Ag2Au6Si in P-62m was studied in r2SCAN, where its DOS at the Fermi level equals 0.23 per eV per atom.
Within r2SCAN, LaNiSn$_{3}$ in Pmn2$_{1}$, orthorhombic is found to have a DOS at the Fermi level of 0.29 per eV per atom.
PtRhSr$_{2}$ in Amm2, orthorhombic was studied in r2SCAN, where its DOS at the Fermi level equals 0.54 per eV per atom.
TiFe14Ga in Cmmm was studied in r2SCAN, where its DOS at the Fermi level equals 0.55 per eV per atom.
Within r2SCAN, AgAl$_{3}$Sr$_{2}$ in Cm, monoclinic is found to have a DOS at the Fermi level of 0.63 per eV per atom.
PrAgPb in P63mc was studied in r2SCAN, where its DOS at the Fermi level equals 0.13 per eV per atom.
HPU in P-6m2, hexagonal was studied in r2SCAN, where its DOS at the Fermi level equals 0.060 per eV per atom.
VMo2Pd8 in C2/m was studied in r2SCAN, where its DOS at the Fermi level equals 0.79 per eV per atom.
Within r2SCAN, Au$_{3}$Zr$_{4}$ in I4/mmm, tetragonal is found to have a DOS at the Fermi level of 0.45 per eV per atom.
Within r2SCAN, Zr4PdC2 in Cmcm is found to have a DOS at the Fermi level of 0.50 per eV per atom.
Li2NiSi3 in P63/mmc was studied in r2SCAN, where its DOS at the Fermi level equals 0.13 per eV per atom.
Within r2SCAN, SrAu3 in Pnma is found to have a DOS at the Fermi level of 0.26 per eV per atom.
Within r2SCAN, BaCa$_{2}$Zn$_{2}$ in P2$_{1}$/m, monoclinic is found to have a DOS at the Fermi level of 0.86 per eV per atom.
Within r2SCAN, Al$_{2}$NbPt$_{8}$ in C2/m, monoclinic is found to have a DOS at the Fermi level of 0.60 per eV per atom.
As$_{4}$HfNi$_{2}$Pd$_{2}$TiZr in Pm, monoclinic was studied in r2SCAN, where its DOS at the Fermi level equals 0.13 per eV per atom.
Within r2SCAN, TbZn$_{12}$ in I4/mmm, tetragonal is found to have a DOS at the Fermi level of 0.18 per eV per atom.
Within r2SCAN, Y6MnAl2 in P-62m is found to have a DOS at the Fermi level of 0.59 per eV per atom.
Fe13Ir3 in Amm2 was studied in r2SCAN, where its DOS at the Fermi level equals 0.41 per eV per atom.
Within r2SCAN, GaMoTiV in F-43m, cubic is found to have a DOS at the Fermi level of 0.42 per eV per atom.
Within r2SCAN, B$_{2}$CIr$_{2}$Np in I4/mmm, tetragonal is found to have a DOS at the Fermi level of 0.37 per eV per atom.
Ba5Sb5As2 in C2/m was studied in r²SCAN+rVV10, where its DOS at the Fermi level equals 0.39 per eV per atom.
CuMn$_{2}$O$_{6}$ in P-31m, trigonal was studied in r²SCAN+U+rVV10, where its DOS at the Fermi level equals 0.21 per eV per atom.
Within r2SCAN, AlGe$_{2}$Ru$_{3}$ in P4/mmm, tetragonal is found to have a DOS at the Fermi level of 0.26 per eV per atom.
Within r2SCAN, MgPt$_{2}$Sc$_{3}$ in P4/mmm, tetragonal is found to have a DOS at the Fermi level of 0.56 per eV per atom.
O$_{6}$PaRa$_{2}$Sr in C2/m, monoclinic was studied in r2SCAN, where its DOS at the Fermi level equals 0.37 per eV per atom.
HfMn$_{4}$Ta$_{3}$ in P4/mmm, tetragonal was studied in r2SCAN, where its DOS at the Fermi level equals 0.56 per eV per atom.
Within r2SCAN, OSiYb$_{3}$ in Pnma, orthorhombic is found to have a DOS at the Fermi level of 0.35 per eV per atom.
Al$_{5}$MnRh$_{4}$ in P4/mmm, tetragonal was studied in r2SCAN, where its DOS at the Fermi level equals 0.24 per eV per atom.
MoPt$_{3}$Si$_{4}$ in Pnma, orthorhombic was studied in r2SCAN, where its DOS at the Fermi level equals 0.20 per eV per atom.
Within r2SCAN, Pd$_{8}$SSn$_{2}$ in Immm, orthorhombic is found to have a DOS at the Fermi level of 0.31 per eV per atom.
BePTa$_{2}$ in P2$_{1}$/m, monoclinic was studied in r2SCAN, where its DOS at the Fermi level equals 0.42 per eV per atom.
Within r2SCAN, Ti2Nb4Mo3 in P-3m1 is found to have a DOS at the Fermi level of 1.21 per eV per atom.